At the r2SCAN level, ScAlWO6 in P-31c, No. 163 shows a unit cell volume of 187.5 Å³ and a number of formula units Z of 2.

At the HSEsol level, Zr8Fe3Ni in P422, No. 89 shows a unit cell volume (12 atoms) of 216.8 Å³ and a volume per atom of 18.07 Å³.

According to r2SCAN, Pd15PtBi4 in P4/mmm, No. 123 has a unit cell volume (Z = 1) of 335.6 Å³.

At the vdW-DF-cx level, bcc Ta shows a unit cell volume (2 atoms) of 35.51 Å³.

At the r2SCAN level, KCoF3 in P4/mmm shows a unit cell volume (Z = 1) of 65.61 Å³.

At the r2SCAN level, U2PdGa3 in Cm, No. 8 shows a unit cell volume (12 atoms) of 244.9 Å³.

At the PBEsol level, WRu4 in I4/m shows a unit cell volume (10 atoms) of 138.5 Å³ and a volume per atom of 13.85 Å³.

At the r²SCAN+SOC level, Ca2Ir2GaSi in P4mm, No. 99 shows a unit cell volume (Z = 1) of 122.0 Å³ and a volume per atom of 20.34 Å³.

At the r²SCAN+rVV10 level, Na2Sc2Hg3 in I4/mmm shows a unit cell volume of 337.7 Å³ and a number of atoms in the cell of 14.

At the PBEsol level, NdZnAl in P-62m shows a unit cell volume (Z = 3) of 186.4 Å³.

According to SevenNet-l3i5 (machine-learned potential), BaSr3Mn4O12 in P-6m2 (remark: not the ground state) has a unit cell volume of 252.8 Å³ and a number of formula units Z of 1.

At the PBEsol level, NaIrS2 in R-3m, No. 166 shows a unit cell volume (hexagonal axes) of 255.0 Å³, a number of atoms in the cell of 12 and a volume per atom of 21.25 Å³.

At the r²SCAN+rVV10 level, CsCuZn2Se3 in Ama2, No. 40 shows a unit cell volume of 679.3 Å³ and a number of atoms in the cell of 28.

According to SevenNet-l3i5 (machine-learned potential), K2ZrTaO6 in Fm-3m, No. 225 has a unit cell volume of 564.3 Å³ and a number of formula units Z of 4.

At the r²SCAN+rVV10 level, V7Si4Se18 in C2/m, No. 12 shows a unit cell volume of 1278 Å³, a number of formula units Z of 2 and a volume per atom of 22.03 Å³.

According to SevenNet-l3i5+D3(BJ) (machine-learned potential), NaLiBi2O6 in R32, No. 155 has a unit cell volume (hexagonal axes) of 389.3 Å³ and a number of atoms in the cell of 30.

At the r²SCAN+rVV10 level, LiGaCl4 in I-4, No. 82 shows a unit cell volume (12 atoms) of 298.9 Å³ and a volume per atom of 24.91 Å³.

According to PBEsol, Nb4VC5 in C2/m, No. 12 has a unit cell volume (Z = 2) of 212.2 Å³.

According to PET-OMat-S (machine-learned potential), MnPtCu2 in I4/mmm has a unit cell volume of 107.1 Å³, a number of formula units Z of 2 and a volume per atom of 13.39 Å³.

At the MACE-MPA-0 (machine-learned potential) level, Co2NiIn in P4/mmm, No. 123 (remark: doubtful: it relaxed to a cell whose proportions differ from the given one's by over 8%) shows a unit cell volume of 52.98 Å³ and a number of atoms in the cell of 4.

At the PBE level, TbIrCoP2 in P3221 shows a unit cell volume of 247.5 Å³, a number of atoms in the cell of 15 and a volume per atom of 16.50 Å³.

At the LDA level, Ca2PdRh in Fm-3m, No. 225 shows a unit cell volume of 301.5 Å³ and a number of formula units Z of 4.

According to r²SCAN+rVV10, Rb3Ce2PaTe6 in C2/m, No. 12 has a unit cell volume of 945.1 Å³ and a number of formula units Z of 2.

According to PBE+U, MnFCl in F-43m, No. 216 (remark: not the ground state) has a unit cell volume of 203.2 Å³ and a number of atoms in the cell of 12.

According to PBE0-1/3, Lu2O2HF in R3m, No. 160 has a unit cell volume (hexagonal axes) of 219.3 Å³ and a number of formula units Z of 3.

According to r2SCAN, Sc2MgGa3 in Fmmm has a unit cell volume of 886.1 Å³ and a number of atoms in the cell of 48.

At the PBEsol level, α-NaOH in Cmcm, No. 63 shows a unit cell volume of 125.8 Å³, a number of atoms in the cell of 12 and a volume per atom of 10.48 Å³.

According to PET-OMAD-S (machine-learned potential), Ga3AlP3Sb in R3m has a unit cell volume (hexagonal axes) of 530.5 Å³ and a number of atoms in the cell of 24.

At the PBEsol level, Ta3VO8 in I-42m, No. 121 shows a unit cell volume of 244.3 Å³ and a number of atoms in the cell of 24.

According to LDA, Mg2ZnSe2Te in Immm, No. 71 has a unit cell volume (Z = 2) of 253.4 Å³.

At the r2SCAN level, YSc2Zr2N5 in C2/m shows a unit cell volume of 245.2 Å³ and a number of formula units Z of 2.

According to PET-OMAD-S+D3(BJ) (machine-learned potential), GaAlN2 in R3m has a unit cell volume (hexagonal axes, 12 atoms) of 128.9 Å³.